[HSE06+SOC] KSrNb₂O₆F in Immm, orthorhombic, p-type transport: absolute Seebeck coefficient S(T = 600 K) at doping level N = 1e+18 cm⁻³ = 671 uV/K, absolute Seebeck coefficient S(T = 600 K) at doping level N = 1e+19 cm⁻³ = 473 uV/K, absolute Seebeck coefficient S(T = 600 K) at doping level N = 1e+20 cm⁻³ = 277 uV/K, absolute Seebeck coefficient S(T = 600 K) at doping level N = 1e+21 cm⁻³ = 98 uV/K
[r²SCAN+rVV10 with HSE06 band edges] Tl₂HfSe₃ in P2₁/m, monoclinic, vacancy on the Se sublattice (V_{Se}), site 2e at 0.13 0.25 0.69, in the growth that favours it most (remark: further charges may be stable): defect formation energy with E_F halfway between the VBM and CBM = 1.31 eV
[r²SCAN] La₂MgSiO₆ in R3̄, rhombohedral, at 300 K: frequency at 50% cumulative lattice thermal conductivity = 111 cm^-1, frequency at 90% cumulative lattice thermal conductivity = 480 cm^-1
[r²SCAN] ZnWSiN4 in I212121: density ρ = 6.72 g cm⁻³, ΔE vs. competing phases = 162 meV per atom, cohesive energy E_c = 5.34 eV atom⁻¹
[r²SCAN with HSE06 band edges] B-tantalum pentoxide, Cr substituting for Ta (Cr_{Ta}): number of unpaired electrons in the +1 charge state = 0.00, number of unpaired electrons in the 0 charge state = 1, number of unpaired electrons in the -1 charge state = 2, number of unpaired electrons in the -2 charge state = 3
[r²SCAN] gamma′-tetranickel nitride, (111) face, outermost layer half a plane of N, subsurface 4 Ni: isotropic surface stress f (tensile positive) = 1.5 N/m
[r²SCAN+rVV10] monolayer ZrNCl on an Au(111) electrode: unrelaxed work of separation W_sep = 0.361 J/m^2, height of the monolayer above the substrate surface = 3.25 Å, contact work function = 5.33 eV, change in vacuum level upon adsorption of the 2D material = -0.493 eV
[r²SCAN] Cs₂CaCdBi₂ in P4̄m2, tetragonal: r2SCAN band gap before spin-orbit correction = 0.64 eV
[r²SCAN] CrNiRhPt in Pmmm, orthorhombic: R(450 nm) = 70 %, R(550 nm) = 67 %, R(633 nm) = 66 %, R(650 nm) = 65 %
[GGA-PBEsol] AuIn₂SnBi in P3m1, trigonal: ΔH_f = -0.04 eV atom⁻¹
[r²SCAN+U] TiGeVO6 in P42nm: shortest Ge–O bond length = 1.89 Å, shortest Ti–O bond length = 1.90 Å, shortest V–O bond length = 1.91 Å
[r²SCAN] Ba3Sb2O8 in R-3m (remark: has imaginary modes): ε_∞ = 3.48, RI = 1.87, birefringence Δn = 0.045, sub-gap reflectivity R = 0.091, electronic polarisability = 24.7 Å³ per formula unit, highest polar LO phonon frequency = 813 cm^-1
[HSE06] Hf₂Ti₆C₅ in Cm, monoclinic: DOS within ~0.4 eV of E_F = 0.339 states/eV per atom
[HSE06] Ga1.25Al0.75Se3 in Cc, random alloy: bandgap calculated with spin–orbit coupling (SOC) = 2.35 eV, computed E_g bowing factor = 0.40 eV
[r²SCAN] cubic perovskite potassium niobate: elastic modulus c11 = 425 GPa, elastic modulus c12 = 80.9 GPa, elastic modulus c44 = 101 GPa; vs observed: C11 255 GPa (cubic perovskite), C12 80 GPa (cubic, high-temperature cubic phase), C44 90 GPa (cubic, high-temperature cubic phase)
[r²SCAN] strontium tellurite (SrTeO₃) in C2, monoclinic: electron band mass = 11.00 m₀
[r²SCAN] Zr6SiSb2 in P-62m, (0001) surface, ending in Zr3Sb2 over Zr3Si: work function φ = 3.82 eV
[HSE06+SOC] orthorhombic lead bromide, negative charge carriers (e⁻): absolute Seebeck coefficient S(T = 600 K) at doping level N = 1e+18 cm⁻³ = -757 uV/K, absolute Seebeck coefficient S(T = 600 K) at doping level N = 1e+19 cm⁻³ = -559 uV/K, absolute Seebeck coefficient S(T = 600 K) at doping level N = 1e+20 cm⁻³ = -360 uV/K, absolute Seebeck coefficient S(T = 600 K) at doping level N = 1e+21 cm⁻³ = -165 uV/K
[r²SCAN] Ba3LaO4 in I4/mmm: V/N = 20.0 A^3/atom
[r²SCAN] K₃DyY₂O₆ in C2/m, monoclinic: shortest Dy–O bond length = 2.30 Å, shortest Y–O bond length = 2.30 Å, shortest K–O bond length = 2.78 Å
[r²SCAN] Y₂RhAl₃ in R3̄m, rhombohedral: abs. cross section per particle volume (small sphere in water, 400–700 nm) = 20 μm²/μm³, abs. cross section per particle volume (small sphere in water, 700–1350 nm) = 4.8 μm²/μm³
[B3LYP+SOC] Cd₆ZnSe₇ in R3m, rhombohedral, on the lattice of Cd6ZnS7: computed minimum direct band gap = 1.927 eV
[r²SCAN] Y₂RhPtIn₄ in Amm2, orthorhombic: per-atom electron population of the occupied In(5s) states = 1.1, normalized first moment of the occupied In 5s projected density of states about E_F = -6.11 eV, per-atom electron population of the occupied In(5p) states = 2.2, normalized first moment of the occupied In 5p projected density of states about E_F = -2.96 eV
[r²SCAN] Y7Fe4C9 in C2/m: max. atomic-sphere spin moment m_s = 1.72 Bohr magnetons